[HSE06 + SOC] MgHgS2 (Cm, no. 8), n-type conduction: maximum S²σ/τ at 300 K = 1.8 ×10¹⁰ W/(m K² s), maximum S²σ/τ at 600 K = 5.0 ×10¹⁰ W/(m K² s), maximum S²σ/τ at 900 K = 9.0 ×10¹⁰ W/(m K² s)